We ran HSE06 + spin-orbit coupling on electron carriers in triclinic Ba3P4O13 (space group P-1) and found that its highest power factor over relaxation time (300 K) is 2.9 ×10¹⁰ W/(m K² s), its highest power factor over relaxation time (600 K) is 7.9 ×10¹⁰ W/(m K² s) and its highest power factor over relaxation time (900 K) is 13 ×10¹⁰ W/(m K² s).
When monoclinic Pt2LaSb2 (space group P21/m) is calculated with r2SCAN, the states at the Fermi level per eV per atom of its element (La 5d) is 0.40, the states at the Fermi level per eV per atom of its element (La 4f) is 0.093, the states at the Fermi level per eV per atom of its element (Pt 5d) is 0.22, the states at the Fermi level per eV per atom of its element (Sb 5s) is 0.032 and the states at the Fermi level per eV per atom of its element (Sb 5p) is 0.27.
When C11H17CoNO7S2 (space group C2/c) is calculated with r²SCAN+rVV10, the energy above hull is 210 meV/atom, the cohesive energy is 4.56 eV/atom and the density is 1.73 g/cm³.
When rhombohedral Ti2Hf2C3N (space group R3m) is calculated with r2SCAN, the volume is 11.2 Å³ per atom.
When monoclinic Li2TeO4 (space group P21/c) is calculated with r²SCAN+rVV10, the net moment is 0.00 μB per atom.
When the N_{S} defect in monoclinic ZrCu2Na2S4 (space group C2/m) (Wyckoff position 4i (0.49, 0, 0.25), at the chemical potential limit that most favours the defect) is calculated with r²SCAN with HSE06 band edges (remark: further charges may be stable), the formation energy with Fermi level in mid gap is 1.95 eV.
When rhombohedral Rb2CsAsF6 (space group R3) (lattice parameters set to CsRb2SbF6 values) is calculated with SevenNet-0 (machine-learned potential), the lowest optical phonon at the zone centre (negative if imaginary) is 46.24 cm⁻¹.
When rutile ZnF2 is calculated with PET-OMat (a learned potential that was trained on PBE), at its own relaxed structure and not DFT's, the energy of formation is -2.29 eV per atom. When ZnF2 (P42/mnm) is measured, the formation enthalpy is -764.4 kJ/mol, or -2.641 eV/atom (298 K, fluorine bomb calorimetry).